First-principles data

LiLa3 in Pm-3m was studied in PET-OMAD-S (machine-learned potential) (remark: doubtful: the cell and its end members may not have kept one structure), where its energy of mixing from La and Li in the Fm-3m structure equals -0.659 meV/atom.